r²SCAN+rVV10 with HSE06 band edges run on P63mc BeO(10-10) on P21/c La2Si2O7(001) finished: VBO (BeO − La2Si2O7) = 0.136 eV, CBO (BeO − La2Si2O7) = 2.78 eV
r²SCAN+rVV10 with HSE06 band edges run on ZnIn2Te4(100)/InP(110) heterointerface finished: VBO (ZnIn2Te4 − InP) = 0.143 eV, CBO (ZnIn2Te4 − InP) = 0.207 eV
r²SCAN+rVV10 with HSE06 band edges run on I-42d CdSnP2(100) on P-4m2 AlInP2(001) [zincblende (100)], fit 4 (remark: not checked against measurements) finished: VBO (CdSnP2 − AlInP2) = 0.28 eV, CBO (CdSnP2 − AlInP2) = -0.71 eV
r²SCAN+rVV10 with HSE06 band edges run on Lu2WO6(100)/Cu2ZnSnS4(100) heterointerface finished: VBO (Lu2WO6 − Cu2ZnSnS4) = -1.49 eV, CBO (Lu2WO6 − Cu2ZnSnS4) = 1.92 eV
r²SCAN+rVV10 with HSE06 band edges run on Fd-3m C(100) on C2/c Nb2O5(111) finished: VBO (C − Nb2O5) = 2.42 eV, CBO (C − Nb2O5) = 3.62 eV
r²SCAN+rVV10 with HSE06 band edges run on P2O5(100)/MgWO4(110) heterointerface finished: VBO (P2O5 − MgWO4) = -2.95 eV, CBO (P2O5 − MgWO4) = -0.16 eV
r²SCAN+rVV10 with dielectric-dependent hybrid r²SCAN band edges run on InGaSb2(112) [zincblende (110)]/AgInTe2(110) heterointerface, coincidence cell 2 (remark: not checked against measurements) finished: VBO (InGaSb2 − AgInTe2) = 0.58 eV, CBO (InGaSb2 − AgInTe2) = -0.28 eV
r²SCAN+rVV10 with HSE06 band edges run on CuInSe2(110)/AlInAs2(100) [zincblende (110)] heterointerface (remark: not checked against measurements) finished: VBO (CuInSe2 − AlInAs2) = -0.14 eV, CBO (CuInSe2 − AlInAs2) = -0.80 eV
r²SCAN+rVV10 with HSE06 band edges run on CaTiO3(100)/PbS(110) heterointerface finished: VBO (CaTiO3 − PbS) = -3.07 eV
r²SCAN+rVV10 with HSE06 band edges run on monoclinic HfO2(10-1)/SrGd2O4(001) heterointerface (remark: 4f levels left out) finished: VBO (HfO2 − SrGd2O4) = 0.00 eV, CBO (HfO2 − SrGd2O4) = 0.57 eV
r²SCAN+rVV10 with HSE06 band edges run on Pnma SnSe(100) on R-3m Bi2Se3(0001) finished: VBO (SnSe − Bi2Se3) = 0.97 eV
r²SCAN+rVV10 with HSE06 band edges run on Fm-3m PbS(100) on F-43m CdSe(110) finished: VBO (PbS − CdSe) = 0.649 eV
r²SCAN+rVV10 with HSE06 band edges run on GdGaO3(110)/Bi2MoO6(120) heterointerface (remark: 4f levels left out) finished: VBO (GdGaO3 − Bi2MoO6) = -0.35 eV, CBO (GdGaO3 − Bi2MoO6) = 2.42 eV
r²SCAN+rVV10 with HSE06 band edges run on AgInTe2(001)/SnF4(001) heterointerface finished: VBO (AgInTe2 − SnF4) = 5.39 eV, CBO (AgInTe2 − SnF4) = 0.64 eV
r²SCAN+rVV10 with HSE06 band edges run on GdTaO4(001)/Gd3NbO7(010) heterointerface (remark: 4f levels left out) finished: VBO (GdTaO4 − Gd3NbO7) = -0.98 eV, CBO (GdTaO4 − Gd3NbO7) = 0.36 eV
r²SCAN+rVV10 with HSE06 band edges run on CaZn2P2(0001)/La2Si2O7(001) heterointerface finished: VBO (CaZn2P2 − La2Si2O7) = 3.70 eV, CBO (CaZn2P2 − La2Si2O7) = -1.75 eV
r²SCAN+rVV10 run on ZnSnAs2(110)/AgInS2(110) heterointerface (remark: not checked against measurements) finished: VBO (ZnSnAs2 − AgInS2) = 0.72 eV, CBO (ZnSnAs2 − AgInS2) = 0.21 eV
r²SCAN+rVV10 run on MgSiAs2(001)/GaAs(100) heterointerface, coincidence cell 2 (remark: not checked against measurements) finished: VBO (MgSiAs2 − GaAs) = -0.28 eV, CBO (MgSiAs2 − GaAs) = 0.24 eV
r²SCAN+rVV10 with HSE06 band edges run on BaZrO3(100)/CsGeI3(11-20) heterointerface, coincidence cell 2 finished: VBO (BaZrO3 − CsGeI3) = -0.487 eV, CBO (BaZrO3 − CsGeI3) = 3.12 eV
r²SCAN+rVV10 with HSE06 band edges run on LiTa3O8(110)/Li2Se(110) heterointerface finished: VBO (LiTa3O8 − Li2Se) = -2.71 eV, CBO (LiTa3O8 − Li2Se) = -1.49 eV
r²SCAN+rVV10 with dielectric-dependent hybrid r²SCAN band edges run on BeTe(110)/Si3Ge(112) [diamond structure (110)] heterointerface, coincidence cell 3 (remark: this method missed its lab check) finished: VBO (BeTe − Si3Ge) = -0.70 eV, CBO (BeTe − Si3Ge) = 1.22 eV
r²SCAN+rVV10 with HSE06 band edges run on orthorhombic BaTiO3(100)/BiOF(001) heterointerface finished: VBO (BaTiO3 − BiOF) = 0.871 eV, CBO (BaTiO3 − BiOF) = 0.183 eV
r²SCAN+rVV10 with HSE06 band edges run on CaTiO3(010)/hexagonal GaN(11-20) heterointerface finished: VBO (CaTiO3 − GaN) = -1.23 eV, CBO (CaTiO3 − GaN) = -0.508 eV
r²SCAN+rVV10 with HSE06 band edges run on R-3m RbHoO2(10-14) on Ama2 Sr2SnS4(100) (remark: 4f levels left out) finished: VBO (RbHoO2 − Sr2SnS4) = 0.73 eV, CBO (RbHoO2 − Sr2SnS4) = 2.21 eV
r²SCAN+rVV10 with HSE06 band edges run on Ag2ZnSnS4(001)/AlInN2(010) [wurtzite (10-10)] heterointerface finished: VBO (Ag2ZnSnS4 − AlInN2) = 0.477 eV, CBO (Ag2ZnSnS4 − AlInN2) = -0.713 eV
r²SCAN+rVV10 with dielectric-dependent hybrid r²SCAN band edges run on F-43m ZnSe(110) on I-42d CuInS2(110) finished: VBO (ZnSe − CuInS2) = -0.71 eV
r²SCAN+rVV10 with HSE06 band edges run on As2Se3(010)/SrSiO3(11-1) heterointerface finished: VBO (As2Se3 − SrSiO3) = 2.61 eV, CBO (As2Se3 − SrSiO3) = -1.89 eV
r²SCAN+rVV10 with HSE06 band edges run on I-42d CuInTe2(110) on F-43m BP(110) finished: VBO (CuInTe2 − BP) = 0.324 eV, CBO (CuInTe2 − BP) = -0.795 eV
r²SCAN+rVV10 with HSE06 band edges run on SrCl2(111)/PbS(111) heterointerface finished: VBO (SrCl2 − PbS) = -3.91 eV
r²SCAN+rVV10 with HSE06 band edges run on CsAgO(101)/MgGeP2(100) heterointerface finished: VBO (CsAgO − MgGeP2) = 0.22 eV, CBO (CsAgO − MgGeP2) = 0.87 eV
r²SCAN+rVV10 with HSE06 band edges run on P-3m1 CaMg2Bi2(0001) on C2/m As2Te3(001) finished: VBO (CaMg2Bi2 − As2Te3) = 0.997 eV, CBO (CaMg2Bi2 − As2Te3) = 0.902 eV
r²SCAN+rVV10 with HSE06 band edges run on InGaP2(100) [zincblende (110)]/AlGa3N4(010) [wurtzite (11-20)] heterointerface finished: VBO (InGaP2 − AlGa3N4) = 1.38 eV, CBO (InGaP2 − AlGa3N4) = -0.57 eV